Calculated properties

Calculations on Sr2PtCu3Ga4 [P-4m2, no. 115] with DFT-r2SCAN yield a mean Bader basin volume (Sr) of 18.2 Å³, a mean Bader basin volume (Pt) of 25.1 Å³, a mean Bader basin volume (Cu) of 17.9 Å³ and a mean Bader basin volume (Ga) of 18.6 Å³.
Calculations on ZnGaF6 [R-3] with r2SCAN + SOC yield a spin magnetisation of 0.13 T.
With r2SCAN+rVV10, we obtain for the (001) surface of ThTe2I2 [C2/m, no. 12] (terminated by Te over 2 I) a surface energy of 0.1 J/m².
Calculations on Tl2CdCl2F2 [I4/mmm, no. 139] with DFT-r2SCAN yield an energy above hull of 0.0 meV/atom, a cohesive energy of 3.11 eV/atom, a density of 6.47 g/cm³ and a formation energy with spin-orbit coupling of -1.690 eV/atom.